{"formula": "Zn7Se5Te2", "sg": "R3m", "xc": "PET-OMat-S+D3(BJ) (machine-learned potential)", "lowest optical phonon at the zone centre (negative if imaginary) [cm⁻¹]": 23.94, "mean lattice thermal conductivity at 300 K [W/(m K)]": 8.986, "lattice thermal conductivity across the c axis at 300 K [W/(m K)]": 9.507, "lattice thermal conductivity along the c axis at 300 K [W/(m K)]": 7.943, "mean lattice thermal conductivity at 300 K with a single isotope of each element [W/(m K)]": 9.361}
{"formula": "Y3Rh2Ge7", "sg": "Cmmm", "xc": "r2SCAN", "unscreened plasma energy of free electrons [eV]": 4.18, "least unscreened plasma energy over polarisations [eV]": 2.78, "lowest plasmon [eV]": 16.24, "plasmonic quality −ε1/ε2 at 633 nm": 0.02, "sunlight absorbed by an opaque piece [%]": 40, "daylight through a 10 nm film [%]": 20}
{"formula": "intermetallic Sc5Ni2Bi", "sg": "I4/mcm", "case": "neutral Ni vacancy (V_Ni), vs. pure elements, 32 atoms/cell", "xc": "PBEsol", "formation energy [eV]": 1.87}
{"formula": "Ca2TeSe", "sg": "R-3m", "case": "at 300 K", "xc": "r2SCAN+rVV10", "lattice thermal conductivity within one 100 nm grain (a) [W/(m K)]": 4.4, "lattice thermal conductivity within one 100 nm grain (b) [W/(m K)]": 4.4, "lattice thermal conductivity within one 100 nm grain (c) [W/(m K)]": 4.2}
{"formula": "intermetallic Y4CoPd3", "sg": "P4/mmm", "xc": "r2SCAN", "nearest neighbours (Y–Co) [Å]": 2.96, "nearest neighbours (Y–Pd) [Å]": 3.00}
{"formula": "intermetallic Sc5Rh6In", "sg": "Immm", "xc": "r2SCAN", "absorption of a small sphere in water (400 to 700 nm) [μm²/μm³]": 20, "absorption of a small sphere in water (700 to 1350 nm) [μm²/μm³]": 5.5}
{"formula": "a-Ge-Se-Te-As (24 at.% Se, 24 at.% Te and 8 at.% As, balance Ge)", "xc": "r2SCAN+rVV10", "remark": "a learned potential made the glass", "harmonic heat capacity (500 K) [J/(g K)]": 0.280, "harmonic heat capacity (600 K) [J/(g K)]": 0.282}
{"formula": "tantalum ruthenium germanide (TaRuGe)", "sg": "Ima2", "xc": "r2SCAN", "plasma frequency [eV]": 1.97, "rms Fermi velocity [×10⁵ m/s]": 2.10, "resistivity times mean free path [×10⁻¹⁶ Ω m²]": 28.3, "lowest plasma frequency [eV]": 1.45, "highest plasma frequency [eV]": 2.54, "resistivity times mean free path along best axis [×10⁻¹⁶ Ω m²]": 17.4}
{"formula": "sodium barium aluminum phosphide (NaBa2AlP3)", "sg": "C2/m", "xc": "r2SCAN+SOC", "r2SCAN gap with the coupling [eV]": 0.45}
{"formula": "LaY3Co", "sg": "C2/m", "xc": "r2SCAN", "mean Bader charge (La) [e]": 0.36, "mean Bader charge (Y) [e]": 0.70, "mean Bader charge (Co) [e]": -2.47}
{"formula": "CaAlGa3O7", "sg": "P1", "case": "+2% uniaxial strain along [010]", "xc": "rev-vdW-DF2", "computed band gap [eV]": 2.91}
{"formula": "Ti3PdZn4", "sg": "P4/mmm", "xc": "r2SCAN", "bulk modulus [GPa]": 125}
{"formula": "titanium telluride (TiTe4)", "sg": "P4/mcc", "xc": "r2SCAN", "plasma energy (a) [eV]": 1.9, "plasma energy (c) [eV]": 2.0}
{"formula": "intermetallic Y3RuZn", "sg": "Fmmm", "xc": "r2SCAN", "mean Bader basin volume (Y) [Å³]": 18.6, "mean Bader basin volume (Ru) [Å³]": 32.0, "mean Bader basin volume (Zn) [Å³]": 31.3}
{"formula": "K2CrO2", "sg": "P-3m1", "xc": "HSE06", "remark": "without LO-TO splitting", "highest zone-center phonon frequency [cm⁻¹]": 574}
{"formula": "Pmc21 AlInN2(110) [wurtzite (10-10)] on P-421m BaS3(101)", "xc": "r2SCAN+rVV10", "work of separation [J/m²]": 0.86, "shortest distance across [Å]": 1.83, "interface dipole [eV]": 0.92}
{"formula": "La8O8Te3Se", "sg": "P4/mmm", "xc": "r2SCAN", "static dielectric constant": 23.5}
{"formula": "intermetallic Ga2AlSn", "sg": "R-3m", "xc": "r2SCAN", "electrons per atom (filled shells, Sn 5s)": 1.4, "band centre from the Fermi level (filled shells, Sn 5s) [eV]": -7.01, "electrons per atom (filled shells, Sn 5p)": 2.4, "band centre from the Fermi level (filled shells, Sn 5p) [eV]": -3.72}
{"formula": "cesium potassium neptunium fluoride (Cs2KNpF6)", "sg": "R-3m", "xc": "HSE06", "computed least direct gap [eV]": 2.52}
{"formula": "FeGa(BO3)2", "sg": "R-3", "xc": "r2SCAN+U", "nearest neighbours (B–O) [Å]": 1.38, "nearest neighbours (Ga–O) [Å]": 1.99, "nearest neighbours (Fe–O) [Å]": 2.04}
{"formula": "Sc2Ir3Si", "sg": "R-3m", "xc": "r2SCAN", "states at the Fermi level per eV per atom of its element (Sc 3d)": 0.49, "states at the Fermi level per eV per atom of its element (Ir 5d)": 0.47, "states at the Fermi level per eV per atom of its element (Si 3p)": 0.29}
{"formula": "intermetallic Ti4Ir5In", "sg": "P4/mmm", "xc": "r2SCAN", "states at Fermi level with spin-orbit coupling [per eV per atom]": 1.01}
{"formula": "Ga2O3", "sg": "Pbcn", "experimental value": "Ga2O3 (C2/m): Debye temperature = 738 K", "xc": "r2SCAN", "bulk over shear modulus": 2.18, "longitudinal sound speed [km/s]": 7.56, "transverse sound speed [km/s]": 4.04, "mean sound speed [km/s]": 4.51, "Debye temperature [K]": 637, "minimum lattice thermal conductivity [W/(m K)]": 2.0}
{"formula": "intermetallic Y4Pd5Pt", "sg": "C2/m", "xc": "r2SCAN", "permittivity at 633 nm (ε1)": -3.1, "permittivity at 633 nm (ε2)": 14}